DFT results

## Ti4AlN3 [P63/mmc]
PBEsol results
volume of the unit cell (Z = 2): 176.9 Å³

## Ti3WCo2O [Fd-3m]
r2SCAN results
unit cell volume: 1430 Å³
number of atoms in the cell: 112

## ScSeCl [Pmmn]
rVV10 results
volume of the conventional unit cell: 150.3 Å³
number of atoms in the cell: 6

## MnCrO4 [Cmcm]
r²SCAN+U results
conventional cell volume (24 atoms): 303.8 Å³
volume per atom: 12.66 Å³

## Cu6Au5In [Cmmm]
r2SCAN results
volume of the conventional unit cell (Z = 2): 355.4 Å³
volume per atom: 14.81 Å³

## ZrOTe [P63mc]
r²SCAN+D3(BJ) results
unit-cell volume: 117.4 Å³
number of atoms in the cell: 6
volume per atom: 19.56 Å³

## ZrNb2N [P4/nmm]
LAK results
unit-cell volume: 128.0 Å³
number of atoms in the cell: 8

## WAl3 [I4/mmm]
PET-MAD-S 1.6 (machine-learned potential) results
volume of the unit cell: 118.8 Å³
number of formula units Z: 2

## Ag5Ga4 [I4/mmm]
r2SCAN results
volume of the conventional unit cell: 312.3 Å³
number of formula units Z: 2
volume per atom: 17.35 Å³

## Ta4NbV2 [P21/m]
PET-OMat-S (machine-learned potential) results
volume of the unit cell: 237.6 Å³
number of formula units Z: 2

## MgZnP [C2/m]
r2SCAN results
cell volume (Z = 4): 221.1 Å³

## Cu3TlS6 [Cmmm]
r2SCAN results
unit cell volume (20 atoms): 380.4 Å³

## Cd2MgSe3 [I-4m2]
PET-OMAD-S (machine-learned potential) results
cell volume: 329.6 Å³
number of atoms in the cell: 12
volume per atom: 27.47 Å³

## GeNbO [P21]
r2SCAN results
unit cell volume (72 atoms): 1025 Å³
volume per atom: 14.24 Å³

## CdTiO3 [Pnma]
HSE06 results
volume of the unit cell: 218.0 Å³
number of formula units Z: 4
volume per atom: 10.90 Å³

## Zr2PtSi2 [P4/mbm]
r2SCAN results
cell volume V: 168.1 Å³
number of formula units Z: 2

## AlTaO4 [P21]
PBEsol results
unit cell volume (12 atoms): 117.7 Å³

## BOI [Pmn21]
PBE results
unit cell volume: 618.7 Å³
number of formula units Z: 6

## PtCuZn2 [I4/mmm]
r2SCAN results
volume of the unit cell: 214.2 Å³
number of formula units Z: 4

## Cd2Ge2N3Cl3 [R3]
r2SCAN results
unit cell volume (hexagonal axes): 502.3 Å³
number of formula units Z: 3

## Zr2SnN [R3m]
r2SCAN results
unit cell volume (hexagonal axes): 207.4 Å³
number of formula units Z: 3

## Ag2GeS3 [Cmc21]
PBE0 results
volume of the conventional unit cell: 543.8 Å³
number of atoms in the cell: 24

## NbAs [Fm-3m]
PBE results
cell volume (Z = 4): 146.6 Å³

## GaAlO3 [R32]
r2SCAN results
unit cell volume (hexagonal axes, Z = 6): 272.1 Å³